Simulation summary

| crystal | symmetry | theory | remark | result |
|---|---|---|---|---|
| BaTaS3 | P63/mmc | r²SCAN | has imaginary modes | frequency of the most unstable phonon mode -30 cm⁻¹; phonon cutoff frequency 393 cm⁻¹ |
| SrNi2(PO4)2·2H2O | C2/m | r²SCAN+U | has imaginary modes | frequency of the most unstable phonon mode -364 cm⁻¹; phonon cutoff frequency 3714 cm⁻¹; highest LO phonon frequency at Γ 3714 cm⁻¹ |
| Cs3RbRu2O8 | P-3m1, #164 | r²SCAN | has imaginary modes | frequency of the most unstable phonon mode -21 cm⁻¹; phonon cutoff frequency 876 cm⁻¹; highest LO phonon frequency at Γ 874 cm⁻¹ |
| BaGa2GeO6 | C2/c, #15 | r²SCAN | has imaginary modes | frequency of the most unstable phonon mode -29 cm⁻¹; phonon cutoff frequency 917 cm⁻¹; highest LO phonon frequency at Γ 917 cm⁻¹ |
| Mg2Sc3TiS8 | R-3m, #166 | r²SCAN | has imaginary modes | frequency of the most unstable phonon mode -158 cm⁻¹ |
| copper metasilicate | Pmma, #51 | r²SCAN+rVV10 | has imaginary modes | frequency of the most unstable phonon mode -14 cm⁻¹; phonon cutoff frequency 1085 cm⁻¹ |
| Ag4TiS4 | I-42m, #121 | r²SCAN | has imaginary modes | frequency of the most unstable phonon mode -30 cm⁻¹; phonon cutoff frequency 417 cm⁻¹; highest LO phonon frequency at Γ 417 cm⁻¹ |
| Na3WF7 | Cm, #8 | r²SCAN+U | has imaginary modes | frequency of the most unstable phonon mode -20 cm⁻¹; phonon cutoff frequency 582 cm⁻¹; highest LO phonon frequency at Γ 582 cm⁻¹ |
| Ag2CuPSe4 | I-4 | r²SCAN | has imaginary modes | frequency of the most unstable phonon mode -12 cm⁻¹; phonon cutoff frequency 389 cm⁻¹; highest LO phonon frequency at Γ 376 cm⁻¹ |
| chromium metaphosphate | P-6c2, #188 | r²SCAN+U | has imaginary modes | frequency of the most unstable phonon mode -40 cm⁻¹; phonon cutoff frequency 1362 cm⁻¹ |
| SbS2 | C2/m, #12 | r²SCAN+rVV10 | has imaginary modes | frequency of the most unstable phonon mode -41 cm⁻¹; phonon cutoff frequency 479 cm⁻¹ |
| CuGaOS | P21/c, #14 | r²SCAN | has imaginary modes | frequency of the most unstable phonon mode -27 cm⁻¹; phonon cutoff frequency 796 cm⁻¹ |
| KSrVO4 | Pnma | r²SCAN | has imaginary modes | frequency of the most unstable phonon mode -66 cm⁻¹; phonon cutoff frequency 932 cm⁻¹; highest LO phonon frequency at Γ 932 cm⁻¹ |
| LaScIrO6 | P-31c, #163 | r²SCAN | has imaginary modes | frequency of the most unstable phonon mode -12 cm⁻¹; phonon cutoff frequency 725 cm⁻¹ |
| Y2V2O7 | Fd-3m, #227 | r²SCAN+U | has imaginary modes | frequency of the most unstable phonon mode -190 cm⁻¹; phonon cutoff frequency 764 cm⁻¹ |
| YSeS | Immm, #71 | r²SCAN | has imaginary modes | frequency of the most unstable phonon mode -97 cm⁻¹; phonon cutoff frequency 323 cm⁻¹; highest LO phonon frequency at Γ 319 cm⁻¹ |
| Eu2GeS4 | P21/m | r²SCAN | has imaginary modes | frequency of the most unstable phonon mode -58 cm⁻¹; phonon cutoff frequency 424 cm⁻¹; highest LO phonon frequency at Γ 424 cm⁻¹ |
| Ti6Ir7Al16 | Fm-3m, #225 | r²SCAN | has imaginary modes | frequency of the most unstable phonon mode -90 cm⁻¹; phonon cutoff frequency 428 cm⁻¹ |